Calculated properties

rock-salt titanium monocarbide [Fm-3m], C 1s by HSE06 -> binding energy relative to the Fermi level 281.09 eV
eta-carbide-type Ni2OTi4, Ni 2p, reference: NiAl, in space group 221 by r²SCAN -> binding energy relative to the Fermi level 852.77 eV, BE shift -0.03 eV, initial-state core-level shift 0.24 eV, final-state screening contribution to the chemical shift -0.27 eV
Cu2Ge2Y [I4/mmm], Y 3d, reference: yttrium, in space group 194 by r²SCAN -> binding energy relative to the Fermi level 156.47 eV, BE shift 0.67 eV, initial-state core-level shift 0.43 eV, final-state screening contribution to the chemical shift 0.24 eV
AsGaLa2 [Cmcm], Ga 2p, reference: gallium, in space group 64 by r²SCAN -> binding energy relative to the Fermi level 1115.32 eV, BE shift -1.08 eV, initial-state core-level shift -0.99 eV, final-state screening contribution to the chemical shift -0.09 eV
CaRu2Si4Sr [Pm], Sr 3d, reference: strontium, in space group 225 by r²SCAN -> binding energy relative to the Fermi level 132.14 eV, BE shift -2.06 eV, initial-state core-level shift -2.32 eV, final-state screening contribution to the chemical shift 0.25 eV
C49 zirconium disilicide, Si 2p, reference: silicon, in space group 227 by r²SCAN -> binding energy relative to the Fermi level 99.10 eV, BE shift 0.31 eV, initial-state core-level shift 0.70 eV, final-state screening contribution to the chemical shift -0.39 eV
Ga4Ni3 [Ia-3d], Ni 2p, reference: NiAl, in space group 221 by r²SCAN -> binding energy relative to the Fermi level 852.79 eV, BE shift -0.01 eV, initial-state core-level shift 0.06 eV, final-state screening contribution to the chemical shift -0.07 eV